DFT results

[r²SCAN] PdTi (P4/mmm, tetragonal): mean Ti spin magnetic moment including the spin polarization it induces = 0.81 Bohr magnetons
[r2SCAN+rVV10] AgBi2GaO5 (P21): mean atomic volume = 14.9 Å³ per atom